First-principles data

[r²SCAN] Ca3Pd2Zn3 (Cmcm): interband ε2 at 3 eV = 5.2, interband ε2 at 5 eV = 3.5
[r²SCAN] zirconium rhodium silicide (Zr2Rh5Si) (Pbam, orthorhombic): interband ε2 at 3 eV = 22, interband ε2 at 5 eV = 13
[r²SCAN] Rh-Pd-Zn compound Rh3PdZn4 (P4/mmm, tetragonal): interband ε2 at 0.5 eV = 38, interband ε2 at 0.75 eV = 23, interband ε2 at 1 eV = 19, interband ε2 at 1.25 eV = 15, interband ε2 at 1.5 eV = 15, interband ε2 at 2 eV = 15
[r²SCAN] Zr-Ir-Zn-Sn compound ZrIr4Zn2Sn (P4/mmm, tetragonal): interband ε2 at 3 eV = 18, interband ε2 at 5 eV = 11
[r²SCAN] La-Pd-Al compound LaPd2Al2 (I4/mmm, tetragonal): interband ε2 at 0.5 eV = 70, interband ε2 at 0.75 eV = 36, interband ε2 at 1 eV = 30, interband ε2 at 1.25 eV = 25, interband ε2 at 1.5 eV = 20, interband ε2 at 2 eV = 9.9
[r²SCAN] calcium nickel aluminum arsenide (Ca2Ni3AlAs4) (P-4m2, tetragonal): interband ε2 at 3 eV = 12, interband ε2 at 5 eV = 9.2
[r²SCAN] V-Cr-Pd compound V3Cr2Pd (P4/mmm, tetragonal): interband ε2 at 3 eV = 27, interband ε2 at 5 eV = 10
[r²SCAN] Mg-Nb-Pd compound Mg2NbPd3 (P4/mmm, tetragonal): interband ε2 at 3 eV = 11, interband ε2 at 5 eV = 7.4
[r²SCAN] Mg-Pd-Au compound Mg3PdAu4 (P4/mmm, tetragonal): interband ε2 at 3 eV = 6.8, interband ε2 at 5 eV = 3.7
[r²SCAN+rVV10] Ag2CuSbSe4 (I-42m, tetragonal): interband ε2 at 3 eV = 8.7, interband ε2 at 5 eV = 6.3
[r²SCAN] pyrochlore Pb2Sb2O7: interband ε2 at 3 eV = 0.61, interband ε2 at 5 eV = 2.6
[r²SCAN] Ca2Pd4Sn3Sb (P-4m2): interband ε2 at 3 eV = 5.6, interband ε2 at 5 eV = 6.9
[r²SCAN] Ta-Nb-W compound Ta3Nb4W2 (C2/m, monoclinic): interband ε2 at 0.5 eV = 94, interband ε2 at 0.75 eV = 31, interband ε2 at 1 eV = 16, interband ε2 at 1.25 eV = 13, interband ε2 at 1.5 eV = 14, interband ε2 at 2 eV = 19
[r²SCAN] titanium tantalum niobium carbide (TiTa2NbC4) (P2/m, monoclinic): interband ε2 at 3 eV = 8.0, interband ε2 at 5 eV = 12
[r²SCAN+rVV10] francium thallium bromide (Fr2TlBr4) (I4/mmm, tetragonal): interband ε2 at 0.5 eV = 0.00, interband ε2 at 0.75 eV = 0.00, interband ε2 at 1 eV = 0.00, interband ε2 at 1.25 eV = 0.00, interband ε2 at 1.5 eV = 0.00, interband ε2 at 2 eV = 0.97
[r²SCAN] tungsten carbide (W2C) (Pbcn, orthorhombic): interband ε2 at 3 eV = 20, interband ε2 at 5 eV = 13
[r²SCAN] CrSbSe2 (R-3m, rhombohedral): interband ε2 at 0.5 eV = 0.45, interband ε2 at 0.75 eV = 2.5, interband ε2 at 1 eV = 5.8, interband ε2 at 1.25 eV = 9.6, interband ε2 at 1.5 eV = 11, interband ε2 at 2 eV = 18
[r²SCAN] Mg-W-Pd compound Mg3WPd12 (P4/mmm, tetragonal): interband ε2 at 0.5 eV = 85, interband ε2 at 0.75 eV = 68, interband ε2 at 1 eV = 53, interband ε2 at 1.25 eV = 40, interband ε2 at 1.5 eV = 40, interband ε2 at 2 eV = 23
[r²SCAN] Pd4PtBi (C2/m): interband ε2 at 0.5 eV = 109, interband ε2 at 0.75 eV = 73, interband ε2 at 1 eV = 57, interband ε2 at 1.25 eV = 45, interband ε2 at 1.5 eV = 33, interband ε2 at 2 eV = 24
[r²SCAN] Sr-Pt-Sn compound Sr3Pt2Sn3 (Cmcm, orthorhombic): interband ε2 at 3 eV = 8.7, interband ε2 at 5 eV = 5.8
[r²SCAN] yttrium iridium germanide (Y2IrGe) (P2_1/m, monoclinic): interband ε2 at 3 eV = 10, interband ε2 at 5 eV = 7.9
[r²SCAN] calcium nickel gallium phosphide (Ca2Ni7GaP3) (I-4m2, tetragonal): interband ε2 at 0.5 eV = 36, interband ε2 at 0.75 eV = 39, interband ε2 at 1 eV = 38, interband ε2 at 1.25 eV = 27, interband ε2 at 1.5 eV = 21, interband ε2 at 2 eV = 15
[r²SCAN] barium tin germanide (BaSn2Ge2) (I4/mmm, tetragonal): interband ε2 at 3 eV = 15, interband ε2 at 5 eV = 5.7
[r²SCAN] GdRh2In (P4/mmm): interband ε2 at 0.5 eV = 17, interband ε2 at 0.75 eV = 30, interband ε2 at 1 eV = 41, interband ε2 at 1.25 eV = 46, interband ε2 at 1.5 eV = 30, interband ε2 at 2 eV = 23